Within r²SCAN+rVV10, RbKSn2Br6 in R3 is found to have a CBM effective mass of 1.00 m_0.
ReW₅TaSc₂ in #107 was studied in DFT-r2SCAN, where its density equals 14.45 g cm⁻³, its ΔE vs. competing phases equals 53 meV/atom, its cohesion energy equals 7.11 eV atom⁻¹ and its total density of states (TDOS) at EF equals 0.35 per eV per atom.
ZnLa₃N in #62 was studied in r²SCAN+rVV10, where its C44 equals 23.2 GPa, its C55 equals 28.6 GPa and its C66 equals 34.0 GPa.
HfZnO₃ in #38 was studied in GW (G0W0@HSE06), where its computed minimum direct band gap equals 5.126 eV.
Co₉Sc₂La in #166 was studied in DFT-r2SCAN, where its Co 3d electron count per atom (filled states) equals 7.8 and its barycentre of the filled part of the Co 3d band referenced to the Fermi energy equals -2.57 eV.
Within DFT-r2SCAN, Al₉Pd₂Ba₃ in #71 is found to have an electric field gradient Vzz at Pd of 3.92 ×10²¹ V/m², an EFG asymmetry (Pd) of 0.10, a Pd NQCC (absolute value) of 62.6 MHz and a highest nuclear quadrupole resonance frequency of palladium of 18.7 MHz.
Pna21 ZnGeN2(010) on I-4 Cu2ZnSnS4(001), fit 3 was studied in r²SCAN+rVV10 with HSE06 band edges, where its band offset VBM(ZnGeN₂) − VBM(Cu₂ZnSnS₄) equals -0.998 eV and its band offset CBM(ZnGeN₂) − CBM(Cu₂ZnSnS₄) equals 0.937 eV.
Within HSE06+SOC, n-type carriers in beta-GaN is found to have a Seebeck coefficient S at T = 600 K and doping concentration 1e+18 cm⁻³ of -375 uV/K, a Seebeck coefficient S at T = 600 K and doping concentration 1e+19 cm⁻³ of -188 uV/K and a Seebeck coefficient S at T = 600 K and doping concentration 1e+20 cm⁻³ of -59 uV/K.
Al₂Au₂Sc in #129 was studied in DFT-r2SCAN, where its ρλ figure of merit along the worst transport axis equals 15.3 ×10⁻¹⁶ Ω m².
Within DFT-r2SCAN, BiAg₂F₆ in #31 is found to have an Ag-4d N(EF) per eV per Ag atom of 0.69, a Bi-6s N(EF) per eV per Bi atom of 0.043, a Bi-6p N(EF) per eV per Bi atom of 0.018 and a F-2p N(EF) per eV per F atom of 0.11.
Within r²SCAN+U, FeGd₂LiO₆ in #148 is found to have an ab-plane hole mass of 3.1 m_0 and a mh* (∥ c) of 0.72 m_0.
IrMnYbGe₂ in #119 was studied in DFT-r2SCAN, where its computed energy gap including spin-orbit interaction equals 0.00 eV.
The As_Ge defect in NbTaGe in #62 (1 in every 8 substituted) was studied in DFT-r2SCAN, where its length of lattice vector a equals 6.798 Å, its lattice parameter b equals 3.545 Å, its unit cell dimension c equals 8.470 Å, its mean dopant–neighbour distance over the 9 closest atoms equals 2.712 Å and its per-atom volume change ΔV/V0 equals -0.060 %.
Pt₄SrBa in #216 was studied in DFT-r2SCAN, where its V/N equals 20.6 A^3/atom.
Within r²SCAN+rVV10, W₂ZrO₇ in #14 is found to have a density of 8.24 g cm⁻³, a ΔE vs. competing phases of 99 meV/atom and a cohesion energy of 6.90 eV atom⁻¹.
Within DFT-r2SCAN, AgGeF3 in P213 is found to have a V/N of 17.6 A^3/atom.